DFT results

Ca2ZnO3 (space group Cmc21), N on O's site, site 4a at 0 0.37 0.05, in the growth that favours it most
functional: r²SCAN with HSE06 band edges
formation energy with Fermi level in mid gap: 2.90 eV

rhombohedral BiSiTe3 (space group #148), N-on-Te substitution, defect formation energy minimized over growth conditions
functional: r²SCAN+rVV10 with HSE06 band edges
formation energy with Fermi level in mid gap: 3.13 eV

8H-SiC, Co-on-Si substitution, growth environment in which the defect forms most readily, lattice site 2b (1/3, 2/3, 0.12)
functional: r²SCAN with HSE06 band edges
formation energy with Fermi level in mid gap: 3.75 eV

MgAl2O4 spinel, interstitial H, defect formation energy minimized over growth conditions
functional: r²SCAN with HSE06 band edges
formation energy with Fermi level in mid gap: 2.24 eV

triclinic silver phosphide AgP15 (space group #2), S-on-P substitution, Wyckoff 2i, x = 0.37, y = 0.55, z = 0.63, growth conditions giving the defect its lowest formation energy
functional: r²SCAN+rVV10 with HSE06 band edges
remark: further charges may be stable
formation energy with Fermi level in mid gap: 0.34 eV

cubic ruthenium selenide RuSe2 (space group #205), S-on-Se substitution, defect formation energy minimized over growth conditions
functional: r²SCAN with HSE06 band edges
formation energy with Fermi level in mid gap: 0.21 eV

pseudocubic Si3P4 (space group P-43m), interstitial H, in the growth that favours it most
functional: r²SCAN with HSE06 band edges
formation energy with Fermi level in mid gap: 0.77 eV

triclinic NaAu(IO3)4 (space group #1), F-on-O substitution, Wyckoff 1a, (x, y, z) = (0.85, 0.34, 0.55), μi fixed by the compound's decomposition products
functional: r²SCAN with HSE06 band edges
formation energy with Fermi level in mid gap: 0.30 eV